DFT results

Calculations on Ba4PuCl10 (space group No. 87) with r²SCAN+rVV10 yield a m(Pu) of 5.57 μB.

With SevenNet-l3i5 (machine-learned potential), we obtain for Ta6MoW4Rh (space group No. 44) a lowest optical phonon frequency at Γ (imaginary shown as negative) of 63.21 cm^-1.

Calculations on Mg6RhPt2 (space group No. 164) with r2SCAN meta-GGA yield an average volume per atom of 17 Å³ per atom.

Calculations on BaSrRh4Ge2As2 (space group No. 38) with HSE06 hybrid DFT yield an average volume per atom of 20 Å³ per atom.